DFT results

| Formula | Space group | Theory | Result |
|---|---|---|---|
| Ag2SbTe2Se | Cmc21 | r2SCAN+rVV10 | plasma frequency ωp 1.99 eV; RMS Fermi velocity 2.77 ×10⁵ m/s; ρ0 × λ 36.9 ×10⁻¹⁶ Ω m²; minimum plasma frequency 1.81 eV; largest principal plasma frequency 2.26 eV; figure of merit ρλ along the optimal transport axis 32.3 ×10⁻¹⁶ Ω m² |
| Ag5ZnSn | P4/mmm | r2SCAN meta-GGA | plasma frequency ωp 7.42 eV; RMS Fermi velocity 11.0 ×10⁵ m/s; ρ0 × λ 10.1 ×10⁻¹⁶ Ω m²; minimum plasma frequency 6.77 eV; largest principal plasma frequency 7.73 eV; figure of merit ρλ along the optimal transport axis 9.28 ×10⁻¹⁶ Ω m² |
| cubic Ca3Cu6Ga2 | Im-3m | r2SCAN meta-GGA | plasma frequency ωp 3.83 eV; RMS Fermi velocity 4.09 ×10⁵ m/s; ρ0 × λ 15.1 ×10⁻¹⁶ Ω m² |
| monoclinic Mg8Cu2Al4Si7 | Pm | r2SCAN meta-GGA | plasma frequency ωp 3.21 eV; RMS Fermi velocity 5.58 ×10⁵ m/s; ρ0 × λ 29.7 ×10⁻¹⁶ Ω m²; minimum plasma frequency 1.62 eV; largest principal plasma frequency 4.92 eV; figure of merit ρλ along the optimal transport axis 14.4 ×10⁻¹⁶ Ω m² |
| hexagonal LaTiSn3 | P6_3/mmc | r2SCAN meta-GGA | plasma frequency ωp 2.38 eV; RMS Fermi velocity 4.36 ×10⁵ m/s; ρ0 × λ 41.8 ×10⁻¹⁶ Ω m² |
| Eu3Mn2CmO8 | Amm2 | r2SCAN+U | plasma frequency ωp 1.72 eV; RMS Fermi velocity 1.21 ×10⁵ m/s; minimum plasma frequency 0.16 eV; largest principal plasma frequency 2.10 eV |
| tetragonal NbMoAl6 | P4/mmm | r2SCAN meta-GGA | plasma frequency ωp 1.69 eV; RMS Fermi velocity 4.13 ×10⁵ m/s; ρ0 × λ 76.5 ×10⁻¹⁶ Ω m²; minimum plasma frequency 1.48 eV; largest principal plasma frequency 2.05 eV; figure of merit ρλ along the optimal transport axis 57.2 ×10⁻¹⁶ Ω m² |
| orthorhombic La6Co2Zn | Immm | r2SCAN meta-GGA | plasma frequency ωp 1.95 eV; RMS Fermi velocity 2.15 ×10⁵ m/s; ρ0 × λ 30.8 ×10⁻¹⁶ Ω m²; minimum plasma frequency 1.79 eV; largest principal plasma frequency 2.10 eV; figure of merit ρλ along the optimal transport axis 26.9 ×10⁻¹⁶ Ω m² |
| orthorhombic Sc2AuZn3 | Pmm2 | r2SCAN meta-GGA | plasma frequency ωp 4.37 eV; RMS Fermi velocity 5.08 ×10⁵ m/s; ρ0 × λ 14.0 ×10⁻¹⁶ Ω m²; minimum plasma frequency 3.29 eV; largest principal plasma frequency 5.79 eV; figure of merit ρλ along the optimal transport axis 8.49 ×10⁻¹⁶ Ω m² |
| Zr8Co2Ru | C2/m | r2SCAN meta-GGA | plasma frequency ωp 2.30 eV; RMS Fermi velocity 2.33 ×10⁵ m/s; ρ0 × λ 24.2 ×10⁻¹⁶ Ω m²; minimum plasma frequency 1.83 eV; largest principal plasma frequency 2.70 eV; figure of merit ρλ along the optimal transport axis 20.2 ×10⁻¹⁶ Ω m² |
| orthorhombic TaNb12In3 | Pmmm | r2SCAN meta-GGA | plasma frequency ωp 2.82 eV; RMS Fermi velocity 2.31 ×10⁵ m/s; ρ0 × λ 15.8 ×10⁻¹⁶ Ω m²; minimum plasma frequency 2.69 eV; largest principal plasma frequency 2.92 eV; figure of merit ρλ along the optimal transport axis 14.7 ×10⁻¹⁶ Ω m² |
| tetragonal Hf2Pt9Sb | P4/mmm | r2SCAN meta-GGA | plasma frequency ωp 2.23 eV; RMS Fermi velocity 3.32 ×10⁵ m/s; ρ0 × λ 34.9 ×10⁻¹⁶ Ω m²; minimum plasma frequency 1.48 eV; largest principal plasma frequency 2.53 eV; figure of merit ρλ along the optimal transport axis 27.3 ×10⁻¹⁶ Ω m² |
| orthorhombic Ca2Ni9Ga | Cmmm | r2SCAN meta-GGA | plasma frequency ωp 3.43 eV; RMS Fermi velocity 2.94 ×10⁵ m/s; ρ0 × λ 14.2 ×10⁻¹⁶ Ω m²; minimum plasma frequency 3.23 eV; largest principal plasma frequency 3.66 eV; figure of merit ρλ along the optimal transport axis 12.3 ×10⁻¹⁶ Ω m² |
| trigonal Li3Rh2Al4 | P-3m1 | r2SCAN meta-GGA | plasma frequency ωp 6.44 eV; RMS Fermi velocity 7.70 ×10⁵ m/s; ρ0 × λ 9.56 ×10⁻¹⁶ Ω m²; minimum plasma frequency 5.60 eV; largest principal plasma frequency 6.83 eV; figure of merit ρλ along the optimal transport axis 8.57 ×10⁻¹⁶ Ω m² |
| tetragonal CaY3Mg2 | P4/mmm | r2SCAN meta-GGA | plasma frequency ωp 1.98 eV; RMS Fermi velocity 2.09 ×10⁵ m/s; ρ0 × λ 28.9 ×10⁻¹⁶ Ω m²; minimum plasma frequency 1.78 eV; largest principal plasma frequency 2.08 eV; figure of merit ρλ along the optimal transport axis 26.7 ×10⁻¹⁶ Ω m² |
| monoclinic Hf4InN | P2/m | r2SCAN meta-GGA | plasma frequency ωp 2.22 eV; RMS Fermi velocity 2.93 ×10⁵ m/s; ρ0 × λ 31.5 ×10⁻¹⁶ Ω m²; minimum plasma frequency 1.77 eV; largest principal plasma frequency 2.84 eV; figure of merit ρλ along the optimal transport axis 20.7 ×10⁻¹⁶ Ω m² |